DFT results

[rev-vdW-DF2] MnPtS4 (space group P2/m): volume of the unit cell = 106.7 Å³, number of formula units Z = 1
[GGA-PBE] cubic BiF3: volume of the unit cell (16 atoms) = 193.8 Å³
[SOGGA11-X] tetragonal CsNaOsO4 (space group I-4): volume of the unit cell = 331.2 Å³, number of atoms in the cell = 14
[r²SCAN] orthorhombic TiNbGe4 (space group F222): volume of the unit cell (Z = 4) = 384.2 Å³, volume per atom = 16.01 Å³
[r2SCAN+SOC] Ca2Ag2Al (space group Immm): volume of the unit cell = 239.3 Å³, number of atoms in the cell = 10, volume per atom = 23.93 Å³
[MACE-MPA-0 (machine-learned potential)] orthorhombic SrPtO3 (space group Imma): volume of the unit cell (20 atoms) = 262.9 Å³
[HSE] orthorhombic Ca2Pd4SiGeBi2 (space group Amm2): volume of the unit cell = 429.1 Å³, number of formula units Z = 2
[GGA-PBEsol] orthorhombic ZrW2N3 (space group Cmc2_1): volume of the unit cell (24 atoms) = 254.3 Å³
[r2SCAN+SOC] PtHg8 (space group I4/mmm): volume of the unit cell (Z = 2) = 392.9 Å³, volume per atom = 21.83 Å³
[r2SCAN+rVV10] Ti3N2 (space group R3m): volume of the unit cell (hexagonal axes, Z = 3) = 168.5 Å³, volume per atom = 11.24 Å³
[r2SCAN+rVV10] rhombohedral K4InNp3Se8 (space group R-3m): volume of the unit cell (hexagonal axes, Z = 3) = 1424 Å³
[r²SCAN] Cu2Ga5O2N (space group Cc): volume of the unit cell = 2214 Å³, number of atoms in the cell = 160
[r²SCAN] tetragonal LaAgOSe (space group P4/nmm): volume of the unit cell (8 atoms) = 160.6 Å³
[r²SCAN] triclinic Cu2Ru2O5 (space group P-1): volume of the unit cell = 223.0 Å³, number of atoms in the cell = 18
[r²SCAN] B2 MgAu (space group Pm-3m): volume of the unit cell = 34.86 Å³, number of atoms in the cell = 2, volume per atom = 17.43 Å³
[rev-vdW-DF2] tetragonal NiGeS2 (space group P4/nmm): volume of the unit cell (8 atoms) = 150.0 Å³
[r²SCAN] monoclinic Ti8In2Sb (space group C2/m): volume of the unit cell (22 atoms) = 402.2 Å³
[GGA-PBEsol] orthorhombic In4As3Sb (space group Pmm2): volume of the unit cell = 238.3 Å³, number of atoms in the cell = 8
[r²SCAN] tetragonal SrMgBi2 (space group P4/nmm): volume of the unit cell (Z = 2) = 258.0 Å³
[r²SCAN] orthorhombic Hf3Sn7O20 (space group Cmmm): volume of the unit cell = 735.0 Å³, number of atoms in the cell = 60
[PET-OMat-S (machine-learned potential)] cubic RbKPtI6 (space group F-43m): volume of the unit cell = 1507 Å³, number of formula units Z = 4, volume per atom = 41.87 Å³
[HSE] triclinic Cs2Hg3Sn2S8 (space group P-1): volume of the unit cell = 481.0 Å³, number of formula units Z = 1
[PBEsol+U] orthorhombic NdTeF (space group Cmme): volume of the unit cell (12 atoms) = 260.0 Å³
[SCAN] antifluorite Li2Se: volume of the unit cell (Z = 4) = 215.1 Å³